Computed values

r2SCAN predicts that In$_{8}$Sn in I4/mmm, No. 139 has an atomic volume of 26.4 A^3/atom.